{"formula": "MoLaPO", "sg": "P4/nmm", "xc": "DFT-r2SCAN", "volume per atom [Å³/atom]": 18}